DFT results

## SrTiN2 (I-42d)
DFT (PBEsol) results
conduction-band effective mass: 1.44 m_e

## CaCoS2O8 (C2/m), +1% uniaxial strain along [100], other dimensions held
HSE06 hybrid DFT results
largest local spin magnetic moment μ_spin: 2.772 μB
energy relative to the unstrained structure: 0.143 meV per atom
stress along the uniaxial loading direction (positive for tension): 0.930 GPa

## Ga5NiY (P4/mmm)
r2SCAN meta-GGA results
ε1 at 633 nm: 1.5
Im(ε) at 633 nm: 28

## InYLa2O6 (P21/c)
HSE06 hybrid DFT results
calculated bandgap: 5.68 eV

## ZrSn3S5Se3 (P3m1), neutral Se-on-Sn antisite (site 3 of 3), 36-atom cell, from the pure elements
rev-vdW-DF2 results
remark: doubtful: it includes the strain energy of another functional's geometry
defect formation energy: 1.73 eV

## Al2Te4O11 (Pc)
HSE06, of the electrons alone, at long wavelengths results
refraction index: 1.906
linear birefringence: 0.041

## Ni3Co4 (I4/mmm)
MACE-MPA-0 (machine-learned potential) results
compression modulus: 215 GPa

## Ru3TiO8 (Immm)
r2SCAN meta-GGA results
remark: the magnetic order is undecided
max. atomic moment: 1.03 μB
volume magnetization μ0M: 0.00 T
magnitude of the spin polarization at the Fermi level: 0.00 %

## CaTiSnP3O12 (R3c), Mössbauer signal from 119Sn nuclei
r2SCAN meta-GGA results
isomer shift (IS) at the Sn site relative to CaSnO3 or SnO2: -0.27 mm/s
Mössbauer quadrupole splitting of tin: -0.01 mm/s
electric field gradient Vzz at Sn: 0.12 ×10²¹ V/m²
electric field gradient asymmetry η at the tin nucleus: 0.00

## AlCoFe2 (F-43m)
r2SCAN meta-GGA results
Fe 3d partial density of states at the Fermi level per eV per Fe atom: 0.86
Co 3d partial density of states at the Fermi level per eV per Co atom: 0.95
Al 3p partial density of states at the Fermi level per eV per Al atom: 0.25

## Mg5Ba (F-43m)
r2SCAN meta-GGA results
R(450 nm): 77 %
R(550 nm): 78 %
R(633 nm): 81 %
R(650 nm): 80 %

## TcTl2Cl6 (Fm-3m)
r2SCAN+rVV10 results
volume per atom: 25.6 Å3/atom

## Pt4RuW (C2/m), Mössbauer signal from 99Ru nuclei
r2SCAN meta-GGA results
ruthenium isomer shift referenced to metallic ruthenium: -0.36 mm/s
signed quadrupole coupling constant (QCC) of Ru: -0.20 mm/s
electric field gradient Vzz at Ru: -2.59 ×10²¹ V/m²
electric field gradient asymmetry η at the ruthenium nucleus: 0.47

## Pb2O3 (P21/c)
HSE06 hybrid DFT results
calculated minimum direct band gap: 2.28 eV

## MnTaGe(0001) surface (P-62m), Mn3Ge2 termination above Ta3Ge and, on the other side, Ta3Ge termination above Mn3Ge2
r2SCAN meta-GGA results
average surface energy: 2.35 J/m^2
directionally averaged mean tensile surface stress f: 2.4 N/m

## Ca2PtCu3Ge4 (P-4m2)
r2SCAN meta-GGA results
wavelength of the reflectance dip: 440 nm
reflectivity at the dip wavelength: 31 %